Compound  Space group  System  Theory  Remark  Result  measured
caesium dinitramide  Pca21, #29  -  r²SCAN  -  elastic constant C11 30.4 GPa; elastic constant C12 7.1 GPa; elastic constant C13 9.5 GPa; elastic constant C22 22.6 GPa; elastic constant C23 8.6 GPa; elastic constant C33 24.7 GPa  -
RhZr2  I4/mcm, #140  -  r²SCAN  -  rigidity modulus 8.7 GPa; E 25.4 GPa; lateral contraction ratio ν 0.47; crystal density 7.95 g cm⁻³; bulk modulus of elasticity 118 GPa; elastic anisotropy (universal index) 15  -
cubic indium(III) arsenide  F-43m, #216  -  r²SCAN+rVV10  -  average QTAIM charge of In 0.84 e; average QTAIM charge of As -0.84 e  -
I4/mmm SrO2 (001)/Pm-3m K3AuO (110), coincidence cell 2  -  -  r²SCAN+rVV10  -  work of separation W_sep 0.258 J m-2; smallest cross-interface atomic separation 2.51 Å; interface dipole 0.807 eV  -
Sr3P4  Fdd2, #43  -  HSE  -  calculated energy gap 1.5 eV  -
AlGaTaTi  Pmmm, #47  -  HSE  -  average DOS within approximately ±0.2 eV of the Fermi level 0.395 states/eV per atom; Fermi-surface average of vF 6.701 10⁵ m/s; modulus of rigidity (Hill average) 81.44 GPa; Young's modulus (Voigt–Reuss–Hill average) 206.6 GPa; Poisson's ratio from the Hill-averaged bulk and shear moduli 0.268; polycrystalline longitudinal sound velocity 5.515 km/s  -
Sc2OS2  Cmc21  -  rVV10  -  lowest optical-branch frequency at the BZ center (negative for an imaginary mode) 127.3 1/cm  -
bismuth trioxide  I-43d, #220  -  DD-RSH-CAM with spin-orbit coupling  -  calculated energy gap 4.8 eV  Bi2O3 (α): band gap = 2.85 eV (indirect)
Li2TlAsI6  R-3  -  HSE12s  -  calculated energy gap 2.6 eV  -
Ru4Nb3Ge  R-3m, #166  -  r²SCAN  -  Nb 4d PDOS per atom integrated over occupied states 4.0; occupied Nb 4d band center relative to the Fermi level -3.38 eV; Ru 4d PDOS per atom integrated over occupied states 7.3; occupied Ru 4d band center relative to the Fermi level -3.33 eV; Ge 4s PDOS per atom integrated over occupied states 1.3; occupied Ge 4s band center relative to the Fermi level -10.24 eV  -
P63mc Ru7B3(0001) on P-3m1 SrZn2As2(0001)  -  -  r²SCAN+rVV10  this method failed a lab check: work of separation  work of separation W_sep 2.79 J m-2  -
stannite-type ZnCu2SiTe4  -  at 6 GPa  PET-OMat-S (machine-learned potential)  -  lowest optical-branch frequency at the BZ center (negative for an imaginary mode) 39.58 1/cm  -
SnIr2Y2  C2/c, #15  -  r²SCAN  -  DOS at EF with SOC 0.67 per eV per atom  -
Al3Co4Hf  P4/mmm, #123  -  r²SCAN  -  size of the spin moment per cobalt atom with spin-orbit interaction included 0.88 Bohr magnetons  -
ZrCoSi  Pnma  (100) surface, ending in Co over Si  r²SCAN  -  vacuum work function 4.8 eV  -
Re2Lu5O12  C2/m, #12  -  r²SCAN  -  average Bader volume of Lu 11.9 Å3; average Bader volume of Re 10.1 Å3; average Bader volume of O 13.1 Å3  -